Simulation summary

Calculations on Co2P2O7 (space group P-1) with r2SCAN+U yield a Neel temperature of 8.0 K, a T<sub>MF</sub> of 11 K, an asymptotic Curie temperature of -11 K, a bandwidth of spin-wave excitations of 2.1 meV, a spin-wave velocity v<sub>sw</sub> (maximum) of 1.1 km/s and a velocity of the slowest spin waves of 0.43 km/s. With r2SCAN+U, we obtain for CoZnF<sub>5</sub> (space group C2/c) a Neel temperature of 18 K, a T<sub>MF</sub> of 65 K, an asymptotic Curie temperature of -87 K, a bandwidth of spin-wave excitations of 9.8 meV and a spin-wave velocity v<sub>sw</sub> (maximum) of 5.1 km/s.